DFT results

CrCoFe$_6$ (I4/mmm) / PET-OMat-S (machine-learned potential) / conventional cell volume (16 atoms) 183.7 Å³ / volume per atom 11.48 Å³
HfZrTi2N4 (Pmmm) / GGA-PBEsol / conventional cell volume (8 atoms) 84.71 Å³
Sc4COS2 (P2/m) / r²SCAN / conventional cell volume 117.4 Å³ / number of formula units Z 1
NaLiAl$_2$S$_4$ (C222$_1$) / optB88-vdW / conventional cell volume 710.0 Å³ / number of formula units Z 4
CdZn$_2$SSe$_2$ (Cm) / PET-MAD-S 1.6 (machine-learned potential) / conventional cell volume 281.1 Å³ / number of formula units Z 2
γ-GaSe (R3m) / vdW-DF-C09 / conventional cell volume (hexagonal axes) 292.7 Å³ / number of atoms in the cell 12
rock-salt PbTe (Fm-3m) / GGA-PBE / conventional cell volume (Z = 4) 282.6 Å³ / volume per atom 35.33 Å³
LiYI$_4$ (P2$_1$/m) / rev-vdW-DF2 / conventional cell volume (Z = 2) 446.5 Å³ / volume per atom 37.21 Å³